DFT results

Compound  Symmetry  Method  Hull distance [meV per atom]  Cohesive energy per atom [eV per atom]  Density of states at the Fermi level [per eV per atom]  Bare Sommerfeld coefficient [mJ/(mol K²)]  Mass per unit volume [g/cm3]  Energy of formation including the spin-orbit interaction [eV per atom]
intermetallic TiCuAuZn  F-43m  r²SCAN  28  3.65  0.43  4.08  10.54  -0.302